At the r2SCAN level, LaNi₂B₂ [C2/c, No. 15] shows a mean imaginary part of the interband dielectric function from 800 to 2500 nm of 30.
At the HSE06 level, B on Al's site next to a vacancy of N in wurtzite AlN [P63mc] (remark: B_Al–v_N can rearrange into a lower defect) shows a (0/−1) CTL above the VBM of 4.75 eV and a (0/−1) CTL below the CBM of 0.85 eV.
At the r²SCAN+rVV10 shifted to the HSE06 gap level, C₂₄H₃₀O₁₈P₆Tb₂ [P1̄, No. 2] (remark: 4f levels left out) shows an optical absorption edge at 1 μm⁻¹ (direct transitions only) of 5.03 eV, a calculated onset energy in excess of the band gap E_g of 0.11 eV, an optical absorption edge at 10 μm⁻¹ (direct transitions only) of 5.13 eV, an optical absorption coefficient for vertical transitions at a wavelength of 589 nm of 0.00 per μm and an ideal solar conversion efficiency of a 0.5 micron thick PV cell without phonon-assisted absorption of 0.0 %.
According to r²SCAN+rVV10, P4₂/mnm SnO₂(100) on a P3̄m1 CaCd₂Sb₂(0001) substrate has a separation work of 0.69 J m-2, a shortest interatomic distance across the interface of 2.27 Å and an interface dipole of 1.48 eV.
According to r²SCAN+rVV10 and r²SCAN, CaBi₂Te₄ [R3̄m, No. 166] has an electron Fröhlich coupling constant of 0.569, a polaron binding energy for electrons of 8.9 meV, an e⁻ polaron eff. mass of 0.20 m0, a Fröhlich electron-phonon coupling parameter for holes of 0.793, a hole polaron binding energy of 12 meV and a polaron-renormalised hole mass of 0.41 m0.
According to r²SCAN+rVV10, ordered Cs₁.₅Rb₀.₅RhO₃ [C2/m, No. 12] has an antiferromagnetic ordering temperature of 2.9 K, a T_MFA of 3.9 K, a Curie–Weiss θ of 1.1 K, a spin-wave bandwidth of 3.6 meV, a largest spin-wave velocity of 0.70 km s⁻¹ and a lowest spin-wave speed c_min of 0.44 km s⁻¹.
According to r2SCAN, Fe₆BC(012) surface [Pmc2₁, No. 26] has a surface energy γ of 2.48 J m-2.
According to PBEsol, K2In2As2O [C2/m] (remark: doubtful) has an average ε_∞ of 7.962 and a long-wavelength index of refraction (isotropic average) of 2.822.
At the HSE06 with spin–orbit coupling level, electrons in CdSiAsP [I212121] shows a Seebeck coefficient (1e+18 cm⁻³ doping, 600 K) of -495 μV/K, a Seebeck coefficient (1e+19 cm⁻³ doping, 600 K) of -306 μV/K, a Seebeck coefficient (1e+20 cm⁻³ doping, 600 K) of -155 μV/K and a Seebeck coefficient (1e+21 cm⁻³ doping, 600 K) of -72 μV/K.
At the HSE06 level, the (Hᵢ–La_{Zr}) defect complex in monoclinic zirconium oxide (remark: the host may rearrange around La_Zr–H_i(+2)) shows a (+2/+1) CTL above the VBM of 0.31 eV and a (+2/+1) CTL below the CBM of 4.90 eV.
According to r²SCAN+D4, CsBaCO₃F [P6̄m2, No. 187] has a min. optical phonon freq. at Γ (imag. as negative) of 69.24 1/cm, an average ε_∞ of 2.442, a long-wavelength index of refraction (isotropic average) of 1.563 and an extraordinary minus ordinary refractive index of -0.099.
At the r²SCAN+rVV10 level, Cr₃WSb₈ [P422, No. 89] (biaxial ε_∥ = -3.6%, (110) plane) shows a DOS within ~0.4 eV of E_F of 0.504 states/eV per atom, a DOS spin polarization near E_F of 22.37 %, a largest atomic spin magnetic moment of 3.587 μB, a strain energy per atom of 29.18 meV per atom and an average of the two in-plane principal stresses (tension taken as positive) of -6.410 GPa.